Computed values

compound & symmetry & theory & remark & result \\
\hline
Y2ScCBi & P4/mmm & DFT (r2SCAN) & - & magnetization M 0.00 μ_B/atom \\
SrIr2B2 & Fddd & r²SCAN with spin–orbit coupling & The undoped crystal's own electrons and holes change the coefficient by 10 μV/K or more up to 10²¹ per cm³ at 300 K, up to 10²¹ at 600 K and up to 10²¹ at 900 K, and the second set's often at heavier doping and lower temperature too. Those values hang on the overlap, and on giving electrons and holes the same relaxation time. r2SCAN can close a real gap. HSE06 gives these bands no gap & undoped Seebeck coefficient α at 300 K (scattering rate ∝ DOS) 5 μV K⁻¹; undoped Seebeck coefficient α at 600 K (scattering rate ∝ DOS) 9 μV K⁻¹; undoped Seebeck coefficient α at 900 K (scattering rate ∝ DOS) 11 μV K⁻¹ \\